First-principles data

formula & space group & theory & calculated minimum direct band gap with spin-orbit coupling [eV] \\
\hline
KPtPaTe₃ & Cmcm, #63 & r²SCAN+rVV10 & 0.36 \\
TlBa2AcF8 & I-4m2 & r2SCAN & 5.33 \\